In2S3 in Fddd was studied in PET-OMAD-S (machine-learned potential), where its volume of the conventional unit cell (80 atoms) equals 1807 Å³ and its volume per atom equals 22.58 Å³.
Within r2SCAN+rVV10, orthorhombic Na$_{2}$PoTe in Cmcm, #63 is found to have a volume of the conventional unit cell of 536.0 Å³ and a number of formula units Z of 4.